Calculated properties

HSE06 + SOC run on GaSb0.0625As0.9375/Ga0.25Al0.75As heterojunction on GaAs(001) finished: conduction-band offset (second layer minus the first layer) = 0.277 eV, valence-band offset (first layer minus the second layer) = 0.551 eV, calculated energy gap of the first layer = 1.133 eV, calculated energy gap of the second layer = 1.961 eV
HSE06 + SOC run on Al0.1875Ga0.8125N/Al0.5Ga0.5N on GaN(0001) finished: conduction-band offset (second layer minus the first layer) = 0.363 eV, calculated energy gap of the first layer = 3.572 eV, calculated energy gap of the second layer = 4.121 eV
a dielectric-dependent hybrid + SOC run on β-In0.25Al0.75GaO3/β-Ga1.75Al0.25O3 heterojunction on β-Ga2O3(−201) finished: conduction-band offset (second layer minus the first layer) = -0.373 eV, calculated energy gap of the first layer = 5.527 eV, calculated energy gap of the second layer = 5.247 eV
HSE06 + SOC run on Ga0.1875In0.8125As/In0.75Al0.25As0.75Sb0.25 heterojunction on InP(001) finished: conduction-band offset (second layer minus the first layer) = 0.357 eV, valence-band offset (first layer minus the second layer) = -0.201 eV, calculated energy gap of the first layer = 0.421 eV, calculated energy gap of the second layer = 0.578 eV
HSE06 + SOC run on aluminum arsenide/Ga0.4375Al0.5625As heterojunction on Al0.25Ga0.75As(001) finished: conduction-band offset (second layer minus the first layer) = 0.239 eV, valence-band offset (first layer minus the second layer) = -0.259 eV, calculated energy gap of the first layer = 1.98 eV, calculated energy gap of the second layer = 1.96 eV
HSE06 + SOC run on Hg0.375Cd0.125Mg0.5Te/Cd0.3125Hg0.6875Te heterojunction on CdTe(001) finished: conduction-band offset (second layer minus the first layer) = -0.780 eV, valence-band offset (first layer minus the second layer) = -0.429 eV, calculated energy gap of the first layer = 1.31 eV, calculated energy gap of the second layer = 0.105 eV
HSE06 + SOC run on AlAs0.125Sb0.875/Al0.125Ga0.875Sb on GaSb(001) finished: conduction-band offset (second layer minus the first layer) = -0.338 eV, valence-band offset (first layer minus the second layer) = -0.454 eV, calculated energy gap of the first layer = 1.508 eV, calculated energy gap of the second layer = 0.716 eV
a dielectric-dependent hybrid + SOC run on β-Ga1.75In0.25O3/β-Ga2O3 heterojunction on β-Ga2O3(010) finished: conduction-band offset (second layer minus the first layer) = 0.237 eV, calculated energy gap of the first layer = 4.846 eV, calculated energy gap of the second layer = 5.041 eV